Q: What does r2SCAN with HSE06 band edges give for S on Hg's site in Mg4HgS5 (R3m) (remark: further charges may be stable)?
A: The unpaired electron count at charge +2 is 0.00, the unpaired electron count at charge +1 is 1, the unpaired electron count at charge 0 is 0.00 and the unpaired electron count at charge -2 is 0.00.

Task: estimate the r2SCAN with HSE06 band edges result for Se on Si's site in diamond cubic Si (Fd-3m) (remark: further charges may be stable).
Answer: unpaired electron count at charge +2 0.00, unpaired electron count at charge +1 1 and unpaired electron count at charge 0 0.00